Simulation summary

formula & space group & method & result \\
\hline
rhombohedral ZnGeH$_6$ & R$\bar{3}$ & LDA & conventional cell volume (hexagonal axes) 239.2 Å³; number of formula units Z 3 \\
orthorhombic Cu$_3$GaTe$_4$ & Pmn2$_1$ & r²SCAN+rVV10 & cell volume V 410.7 Å³; number of formula units Z 2; volume per atom 25.67 Å³ \\